Simulation summary

Formula & Space group & System & Method & Result \\
\hline
CaBr$_{4}$ & P$\bar{1}$ & - & r2SCAN+rVV10 & nearest-neighbour Br–Br distance 2.44 Å; d$_{NN}$(Ca–Br) 2.91 Å \\
MgTa3Ru4 & Pmmm & - & r2SCAN & hydrostatic bulk modulus 236 GPa \\
Y$_{2}$PtAs$_{2}$ & P6$_{3}$mc & - & r2SCAN & elastic stiffness C11 182 GPa; elastic stiffness C12 104 GPa; elastic stiffness C13 62.6 GPa; elastic stiffness C33 119 GPa; elastic stiffness C44 51.5 GPa \\
Na5CoF8 & Cmmm & - & r2SCAN+U shifted to the HSE06 gap & long-wavelength refractive index 1.37; clamped-ion dielectric permittivity ε(∞) 1.88; real part of the complex refractive index at 589 nm 1.39; double refraction at long wavelengths 0.028; birefringence at 589 nm 0.032; V$_{d}$ 39 \\
gamma-P3N5 & Imm2 & at 4 GPa & r2SCAN & lowest Γ-point phonon frequency excluding acoustic modes (imaginary reported as negative) 270.3 cm^-1; average lattice thermal conductivity at room temperature 100.4 W/(m K); average lattice thermal conductivity of the isotopically pure crystal at room temperature 100.7 W/(m K) \\
BaCdSbP & I4/mmm & - & r2SCAN+rVV10 & magnetic moment per atom 0.00 Bohr magnetons per atom \\
Fe3Pd12Al & P4/mmm & - & r2SCAN & N_3d(E$_{F}$) of Fe in states/(eV·Fe atom) 0.31; N_4d(E$_{F}$) of Pd in states/(eV·Pd atom) 0.47; N_3p(E$_{F}$) of Al in states/(eV·Al atom) 0.13 \\
MgSb2Te4 & C2/m & - & r2SCAN+rVV10 & energy above the ground-state hull 52 meV atom⁻¹; cohesive energy (E$_{coh}$) 2.82 eV per atom; crystallographic density D$_{x}$ 5.80 g cm⁻³; E$_{form}$ (SOC) -0.324 eV per atom \\
KNaSrSn & F-43m & - & PET-OMat-S (machine-learned potential) & lowest Γ-point phonon frequency excluding acoustic modes (imaginary reported as negative) 80.24 cm^-1 \\
CuPt-ordered In$_{0.5}$Al$_{0.5}$P & - & at 1.5 gigapascals & r2SCAN & volume change -1.828 % \\
Ba2Se3 & P-1 & (010) surface, 14.7 Å film & HSE06 & theoretical min. direct gap 2.573 eV \\
R-3 CaPdF6(01-12) on P63/mmc MoSe2(0001) & - & - & r2SCAN+rVV10 with HSE06 band edges & valence band discontinuity ΔE$_{v}$ (positive if higher in CaPdF$_{6}$) -3.76 eV; conduction band discontinuity ΔE$_{c}$ (positive if higher in CaPdF$_{6}$) -0.723 eV \\
LiRu$_{7}$Rh$_{4}$ & P$\bar{6}$m2 & - & PBEsol & average volume per atom 13.4 Å3/atom \\
C$_{10}$H$_{10}$N$_{2}$O$_{8}$ & P$\bar{1}$ & - & r2SCAN+rVV10 & d$_{NN}$(H–O) 0.97 Å; d$_{NN}$(H–N) 1.05 Å; d$_{NN}$(C–H) 1.08 Å; d$_{NN}$(C–O) 1.22 Å; d$_{NN}$(C–N) 1.30 Å; nearest-neighbour C–C distance 1.38 Å \\
Cs2Pd3USe6 & Fmmm & - & r2SCAN+rVV10 & conduction-band effective mass 1.40 m₀ \\
ordered Sr$_{0.5}$Ca$_{0.5}$Zn & Pmc2$_{1}$ & - & r2SCAN+rVV10 & magnetic moment per atom 0.00 Bohr magnetons per atom \\